DFT results

Task: estimate the r²SCAN result for KYbMn2O6 [Cmmm].
Answer: volume of the conventional unit cell (Z = 4) 418.0 Å³

Q: What does HISS give for In5AlGa2N8 [Cm]?
A: The volume of the conventional unit cell (32 atoms) is 428.6 Å³.